Calculations on monoclinic Ru$_2$La$_2$Si$_2$C (C2/m, No. 12) with DFT-PBEsol yield a magnetic moment of 0.00 μB per formula unit.
Calculations on Mg2Zr3N5 (C2/m) with r2SCAN+rVV10 yield a magnetic moment of 0.00 μB per formula unit.